Task: estimate the r²SCAN+rVV10 result for forsterite (Mg2SiO4).
Answer: total spin moment per formula unit 0.00 μB

Task: estimate the r²SCAN+rVV10 result for SrBi2Ta2O9 (space group I4/mmm, tetragonal).
Answer: magnetic moment 0.00 μB/formula unit

Q: What does r²SCAN give for FeZrSbO6 (space group P312)?
A: The total spin moment is 0.00 μB per formula unit.

Q: What does r²SCAN give for UCu2P2 (space group P-3m1)?
A: The magnetic moment is 0.00 μB per formula unit.